Calculated properties

According to DFT-LDA, ScTe (P63/mmc) has a volume of the conventional unit cell (8 atoms) of 188.9 Å³.
At the r2SCAN meta-GGA level, CrB-type YGe shows a conventional cell volume (Z = 4) of 181.8 Å³ and a volume per atom of 22.73 Å³.
At the PBEsol+D3(BJ) level, Cs3H2F (Immm) shows a unit cell volume of 324.9 Å³ and a number of formula units Z of 2.
According to r2SCAN+D3(BJ), WZrS2Se2 (Pm) has a cell volume V (12 atoms) of 256.2 Å³.
According to r2SCAN meta-GGA, CaIrSi (Pnma) has a cell volume (Z = 4) of 213.5 Å³.
According to DFT (PBE), alpha-Mg has a volume of the conventional unit cell (2 atoms) of 45.58 Å³.
According to DFT (PBE), cubic perovskite SrVO3 has a volume of the unit cell of 57.50 Å³ and a number of atoms in the cell of 5.
At the PET-OMat-S (machine-learned potential) level, Cu2SiSeTe2 (Cmc2_1) shows a conventional cell volume of 593.0 Å³ and a number of atoms in the cell of 24.
At the r2SCAN meta-GGA level, Cs3InSn4 (Cmcm) shows a unit-cell volume (Z = 4) of 1574 Å³.
At the r2SCAN meta-GGA level, orthorhombic LaGaO3 (Pnma) shows a cell volume V (20 atoms) of 236.4 Å³.
According to DFT-LDA, Mg5Se4Te (I4/m) has a cell volume V of 422.0 Å³ and a number of atoms in the cell of 20.
According to r2SCAN+rVV10, LiBa2AuSb2 (P-6m2) has a unit-cell volume (Z = 1) of 185.9 Å³.
According to DFT (PBE), RbBiS2 (R-3m) has a unit cell volume (hexagonal axes) of 353.4 Å³ and a number of atoms in the cell of 12.
At the r2SCAN+rVV10 level, Tl2Nb3Cl9 (C2/m) shows a unit cell volume of 1399 Å³, a number of atoms in the cell of 56 and a volume per atom of 24.99 Å³.
At the r2SCAN meta-GGA level, Cs2RbGaO3 (C2/m) shows a unit cell volume (28 atoms) of 627.2 Å³.
At the r2SCAN+U+rVV10 level, CrC3O6 (R-3c) shows a unit-cell volume (hexagonal axes, 120 atoms) of 1589 Å³.
According to PET-MAD-S 1.6 (machine-learned potential), GaAlAsSb (Cm) has a volume of the unit cell of 168.6 Å³ and a number of formula units Z of 2.
At the r2SCAN meta-GGA level, Zn2SnSe4 (I-42m) shows a volume of the unit cell of 359.5 Å³, a number of atoms in the cell of 14 and a volume per atom of 25.68 Å³.
According to DFT (PBEsol), Al6N2PAs3 (P3m1) has a cell volume V (12 atoms) of 215.2 Å³ and a volume per atom of 17.93 Å³.
According to GFN1-xTB (tight binding), Si2CGe (P3m1) has a unit cell volume of 70.21 Å³, a number of atoms in the cell of 4 and a volume per atom of 17.55 Å³.
At the DFT (PBEsol) level, La2BiAs (P4/mmm) shows a unit cell volume of 127.6 Å³ and a number of atoms in the cell of 4.
At the r2SCAN meta-GGA level, CsSrCuC4 (Cm) shows a unit cell volume (Z = 2) of 344.5 Å³.
At the DFT (PBEsol) level, VZnCd2Sn3 (C2/m) (remark: not the ground state) shows a unit cell volume of 306.9 Å³ and a number of formula units Z of 2.
According to PET-OMAD-S+D3(BJ) (machine-learned potential), Zr4SnS7Se3 (P3m1) has a unit cell volume (Z = 1) of 319.1 Å³.